DFT results

Zr$_{2}$FeRh in P4/mmm, #123 by PBEsol => volume of the unit cell 65.41 Å³, number of atoms in the cell 4
Ta3Nb2VAs3P3 in C2 by PBEsol => volume of the unit cell (Z = 2) 382.8 Å³
Na2MgHgSb2 in P-4m2 by r2SCAN => volume of the unit cell (6 atoms) 166.7 Å³
Mg$_{2}$GeSiO$_{6}$ in R3, #146 by PBE => volume of the unit cell (hexagonal axes) 288.1 Å³, number of formula units Z 3
PdS6Br2 in P-1 by rev-vdW-DF2 => volume of the unit cell 210.8 Å³, number of formula units Z 1, volume per atom 23.42 Å³
TiSi in Cmmm, #65 by PET-OMAD-S (machine-learned potential) => volume of the unit cell 56.40 Å³, number of atoms in the cell 4
hcp Pd in P6$_{3}$/mmc, #194 by GFN1-xTB (tight binding) => volume of the unit cell (2 atoms) 31.74 Å³
MgAu$_{2}$O$_{4}$ in I4$_{1}$/a, #88 by B3LYP => volume of the unit cell (28 atoms) 349.2 Å³
NbNi$_{2}$ in Immm, #71 by PBEsol => volume of the unit cell 75.82 Å³, number of formula units Z 2
Cu$_{2}$FeO$_{4}$ in Imma, #74 by r²SCAN+U => volume of the unit cell (56 atoms) 572.9 Å³, volume per atom 10.23 Å³
C2H4N2Se2 in P21/c by HSE06+D3 => volume of the unit cell 278.9 Å³, number of atoms in the cell 20
α-cristobalite GeO$_{2}$ in P4$_{1}$2$_{1}$2, #92 by PET-OMat-S (machine-learned potential) => volume of the unit cell (12 atoms) 188.9 Å³, volume per atom 15.74 Å³
YPt$_{2}$Al in P6$_{3}$/mmc, #194 by PET-OMAD-S (machine-learned potential) => volume of the unit cell 146.2 Å³, number of atoms in the cell 8
KLiCrCl$_{6}$ in C2, #5 by r²SCAN+U+rVV10 => volume of the unit cell (Z = 2) 456.7 Å³
Mg$_{4}$Au$_{4}$GaHg$_{3}$ in P-43m, #215 by PBEsol => volume of the unit cell 258.1 Å³, number of atoms in the cell 12
TiCu$_{8}$Zn$_{2}$ in C2/m, #12 by r2SCAN => volume of the unit cell 269.3 Å³, number of atoms in the cell 22